formula, space group, system, functional, result, measured
rhombohedral Bi2Se3, -, "2D form, 1-layer", MACE-MPA-0+D3(BJ) (machine-learned potential), cleavage energy 0.4 J/m^2, -
Ga6LaPd, P4/mmm, -, r2SCAN meta-GGA, mass per unit volume 7.25 g/cc; formation energy ΔE_cp relative to the most competing phases -18 meV per atom; cohesive energy (E_coh) 3.71 eV per atom; DOS(E_F) 0.30 per eV per atom, -
fluorite CdF2, Fm-3m, -, DFT (PBEsol), ν (Hill average) 0.368; polycrystalline longitudinal elastic wave velocity v_l 4.887 km/s; polycrystalline transverse sound velocity 2.232 km/s; Debye temperature derived from elastic moduli 317.8 K, "Poisson's ratio 0.358 (fluorite, 295 K, Hill average of single-crystal constants, ultrasonic pulse), longitudinal speed of sound 4.829 km/s (fluorite, 295 K, Hill average of single-crystal constants, ultrasonic pulse), transverse speed of sound 2.274 km/s (fluorite, 295 K, Hill average of single-crystal constants, ultrasonic pulse), Debye temperature 328 K"
Cr4Ge2O9, C2/m, -, r2SCAN+U, mass per unit volume 4.70 g/cc; formation energy ΔE_cp relative to the most competing phases 34 meV per atom, -